Simulation summary

ScMgAg₃ (#63) by DFT-r2SCAN → absorptive part of the interband relative permittivity at 3 eV 8.2, absorptive part of the interband relative permittivity at 5 eV 6.0
tetragonal Hf₂Ge(211)/cubic TiN(100) junction by r²SCAN+rVV10 → work of separation (WoS) 2.28 J/m^2, shortest interfacial contact distance 2.17 angstrom, contact potential 1.46 eV
Ag2CdSnTeS2Se (Cm) by SOGGA → ΔHf -0.2 eV/atom
Mg₂Ir₂In (#127) by DFT-r2SCAN → absorptive part of the interband relative permittivity at 3 eV 15, absorptive part of the interband relative permittivity at 5 eV 8.0